Calculated properties

Task: estimate the the RPA on a reaction (on r²SCAN's orbitals) result for HfCo2Si2 [I4/mmm, #139].
Answer: energy released on reaction with solid S (RPA) 1.96 eV per S atom